Rb4HCl3 in #221 | GGA-PBEsol | birefringence Δn (ne − no): 0.000
ordered Mg0.5Cd0.25Zn0.25Te in #115, pressure: 6 GPa | r²SCAN (remark: doubtful: two programs disagree under PBEsol) | birefringence Δn (ne − no): -0.012
MgLa2GeO6 in #148 | GGA-PBEsol (remark: doubtful: two programs disagree under PBEsol) | birefringence Δn (ne − no): -0.046